Mg3 Ni1 O4 (space group Pm-3m), temperature: 300 by Boltzmann equation in r²SCAN+U (remark: without scattering by spins) → lattice thermal conductivity along the least conductive direction at 300 K (BTE, r2SCAN+U) 39.13 W/(m K), ratio of maximum to minimum directional lattice thermal conductivity at 300 K from the Boltzmann transport equation with r2SCAN+U 1.00